Mg2V3O8 [P63mc] by r2SCAN + spin-orbit coupling → μ_orb of V (spins ∥ c) -0.011 μ_B, m_orb(V) for M ∥ a -0.022 μ_B
Ni4Rh4Pt [I4/mmm] by r2SCAN + spin-orbit coupling → μ_orb of Ni (spins ∥ c) 0.055 μ_B
Fe2Pd8Au [C2/m] by r2SCAN + spin-orbit coupling → Au orbital magnetic moment (spin quantization axis along b) 0.023 μ_B
Sc3CoNi2 [Cmmm] by r2SCAN + spin-orbit coupling → Co orbital magnetic moment (spin quantization axis along b) 0.043 μ_B, m_orb(Co) for M ∥ a 0.043 μ_B
VCu5Zn4 [P4/mmm] by r2SCAN + spin-orbit coupling → m_orb(V) for M ∥ a -0.017 μ_B
FeNi4 [I4/m] by r2SCAN + spin-orbit coupling → μ_orb of Ni (spins ∥ c) 0.047 μ_B, m_orb(Ni) for M ∥ a 0.048 μ_B
YNi4Ag [F-43m] by r2SCAN + spin-orbit coupling → m_orb(Ni) for M ∥ a 0.037 μ_B
CoNiRh4Ga2 [P4/mmm] by r2SCAN + spin-orbit coupling → μ_orb of Co (spins ∥ c) 0.098 μ_B, μ_orb of Ni (spins ∥ c) 0.079 μ_B, m_orb(Co) for M ∥ a 0.100 μ_B, m_orb(Ni) for M ∥ a 0.085 μ_B
TiNbMnRh [P4mm] by r2SCAN + spin-orbit coupling → m_orb(Rh) for M ∥ a 0.008 μ_B
Sc5CoPt4 [P4/mmm] by r2SCAN + spin-orbit coupling → μ_orb of Co (spins ∥ c) 0.048 μ_B, m_orb(Co) for M ∥ a 0.051 μ_B
YCoIr [Imma] by r2SCAN + spin-orbit coupling → Co orbital magnetic moment (spin quantization axis along b) 0.086 μ_B
Sc5CoZn4 [P4/mmm] by r2SCAN + spin-orbit coupling → μ_orb of Co (spins ∥ c) 0.045 μ_B, m_orb(Co) for M ∥ a 0.047 μ_B
HfCoRuSn [F-43m] by r2SCAN + spin-orbit coupling → μ_orb of Co (spins ∥ c) 0.061 μ_B, μ_orb of Ru (spins ∥ c) 0.012 μ_B, m_orb(Co) for M ∥ a 0.058 μ_B
VPd14Sn [P4/mmm] by r2SCAN + spin-orbit coupling → μ_orb of V (spins ∥ c) 0.005 μ_B
CoZn5 [P-62m] by r2SCAN + spin-orbit coupling → μ_orb of Co (spins ∥ c) 0.089 μ_B, m_orb(Co) for M ∥ a 0.102 μ_B
Ti3CoAl3Ge2 [P-62m] by r2SCAN + spin-orbit coupling → μ_orb of Ti (spins ∥ c) -0.005 μ_B, m_orb(Ti) for M ∥ a -0.004 μ_B, m_orb(Co) for M ∥ a 0.032 μ_B
Ba2NiRhSi2 [P-4m2] by r2SCAN + spin-orbit coupling → μ_orb of Rh (spins ∥ c) 0.003 μ_B, m_orb(Ni) for M ∥ a 0.006 μ_B, m_orb(Rh) for M ∥ a 0.002 μ_B
Rb2MgVF6 [Fm-3m] by r2SCAN + spin-orbit coupling → m_orb(V) for M ∥ a -0.026 μ_B
Ta2MnB2 [Immm] by r2SCAN + spin-orbit coupling → Ta orbital magnetic moment (spin quantization axis along b) -0.007 μ_B, Mn orbital magnetic moment (spin quantization axis along b) 0.055 μ_B, μ_orb of Ta (spins ∥ c) -0.004 μ_B
cobalt(IV) oxide [C2/m] by r2SCAN + spin-orbit coupling → μ_orb of Co (spins ∥ [1 0 −0.63]) 0.069 μ_B, μ_orb of O (spins ∥ [1 0 −0.63]) 0.003 μ_B, μ_orb of Co (spins ∥ [1 0 0.99]) 0.010 μ_B, μ_orb of O (spins ∥ [1 0 0.99]) 0.001 μ_B
RhPd14Pt [Amm2] by r2SCAN + spin-orbit coupling → m_orb(Rh) for M ∥ a 0.091 μ_B, m_orb(Pt) for M ∥ a 0.166 μ_B, μ_orb of Rh (spins ∥ c) 0.084 μ_B, μ_orb of Pt (spins ∥ c) 0.184 μ_B
LaFe2Al2B [P4/mmm] by r2SCAN + spin-orbit coupling → Fe orbital moment for magnetization along [1 −1 0] 0.050 μ_B
Fr2TlCrF6 [Fm-3m] by r2SCAN + spin-orbit coupling → m_orb(Cr) for M ∥ a -0.028 μ_B
CoNiCuGe [F-43m] by r2SCAN + spin-orbit coupling → μ_orb of Co (spins ∥ c) 0.049 μ_B, μ_orb of Ni (spins ∥ c) 0.003 μ_B, m_orb(Co) for M ∥ a 0.052 μ_B, m_orb(Ni) for M ∥ a -0.002 μ_B
Fe2NiIr [Cmmm] by r2SCAN + spin-orbit coupling → Fe orbital magnetic moment (spin quantization axis along b) 0.059 μ_B
YCrF6 [Fm-3m] by r2SCAN + spin-orbit coupling → μ_orb of Cr (spins ∥ c) -0.028 μ_B, m_orb(Cr) for M ∥ a -0.028 μ_B
VPd14Ag [P4/mmm] by r2SCAN + spin-orbit coupling → μ_orb of V (spins ∥ c) -0.001 μ_B
AcCoIrO6 [P312] by r2SCAN + spin-orbit coupling → μ_orb of Co (spins ∥ c) 0.051 μ_B
Sr2CrOsO6 [R-3] by r2SCAN + spin-orbit coupling → μ_orb of Cr (spins ∥ c) -0.023 μ_B, μ_orb of O (spins ∥ c) 0.007 μ_B, m_orb(Cr) for M ∥ a -0.023 μ_B, m_orb(O) for M ∥ a 0.007 μ_B
HfMoFe4 [F-43m] by r2SCAN + spin-orbit coupling → m_orb(Hf) for M ∥ a -0.011 μ_B, m_orb(Mo) for M ∥ a -0.038 μ_B, m_orb(Fe) for M ∥ a 0.039 μ_B
Hf6CrGa2 [P-62m] by r2SCAN + spin-orbit coupling → Cr orbital moment for magnetization along [210] -0.090 μ_B, Cr orbital magnetic moment (spin quantization axis along b) -0.091 μ_B
La2FePdN [P4/mmm] by r2SCAN + spin-orbit coupling → μ_orb of Fe (spins ∥ c) 0.057 μ_B, μ_orb of Pd (spins ∥ c) -0.005 μ_B, m_orb(Fe) for M ∥ a 0.035 μ_B, m_orb(Pd) for M ∥ a -0.001 μ_B